[r2SCAN] Ca2GaRuO6 [P21/c]: max. atomic-sphere spin moment ms = 1.55 μ_B, energy of the lowest competing magnetic order relative to the lowest altermagnetic order = -0.7 meV per magnetic atom
[r2SCAN] Li1 N2 U1 [I41/amd, tetragonal]: max. atomic-sphere spin moment ms = 0.95 μ_B
[r2SCAN] As2 Co1 Mg2 Ni1 [Ibam, orthorhombic]: max. atomic-sphere spin moment ms = 1.29 μ_B
[r²SCAN+rVV10] BaOs2O8 [C2/m]: max. atomic-sphere spin moment ms = 0.28 μ_B
[r²SCAN+rVV10] Na2 Np1 Pb3 S6 [C2/m, monoclinic]: max. atomic-sphere spin moment ms = 2.96 μ_B
[r2SCAN] Au1 Fe1 La2 N1 [P4/mmm, tetragonal]: max. atomic-sphere spin moment ms = 2.23 μ_B
[r2SCAN] Sc12Co5Bi [Immm]: max. atomic-sphere spin moment ms = 1.37 μ_B
[r2SCAN] Ag1 Li2 Se4 U1 [P2/m, monoclinic]: max. atomic-sphere spin moment ms = 1.66 μ_B